Simulation summary

PET-OMat-S (machine-learned potential) predicts that VNbO<sub>4</sub> [C2/m, #12] has a volume of the conventional unit cell of 322.9 Å³ and a number of atoms in the cell of 24.

GGA-PBEsol gives Sr<sub>2</sub>ZrRuO<sub>6</sub> [I4/m, #87] a unit cell volume (Z = 2) of 256.5 Å³.

r²SCAN predicts that Ta<sub>2</sub>NbWO<sub>6</sub> [R3, #146] has a cell volume (hexagonal axes) of 337.8 Å³, a number of formula units Z of 3 and a volume per atom of 11.26 Å³.

r²SCAN+D3(BJ) gives HfTi<sub>2</sub>Te<sub>4</sub>Se<sub>2</sub> [C2/c, #15] a unit cell volume (Z = 4) of 961.5 Å³.

r²SCAN+rVV10 gives Y2Zn2Se5 [C2221] a cell volume V of 936.0 Å³ and a number of atoms in the cell of 36.

r²SCAN predicts that PdAu<sub>6</sub>Tl [I4/mmm, #139] has a cell volume of 287.2 Å³ and a number of atoms in the cell of 16.

HSE06 gives NbRuP [F-43m] a unit cell volume (12 atoms) of 193.3 Å³.

r²SCAN+rVV10 predicts that Y<sub>2</sub>CF<sub>2</sub> [R-3m, #166] has a cell volume (hexagonal axes) of 235.1 Å³ and a number of formula units Z of 3.